DFT results

crystal; space group; method; E(VB) − E(VB−1) [eV]
As1 Rb3 Se16; Fd-3, No. 203; r²SCAN+rVV10; 0.00
Br1 Cu1 Hg1 S1; Pbam, No. 55; r2SCAN; 0.00
Au1 Cu1 S1 Se3; P21/m, No. 11; r2SCAN; 0.23
C8H16N2O2; P21/c, No. 14; r²SCAN+rVV10; 0.00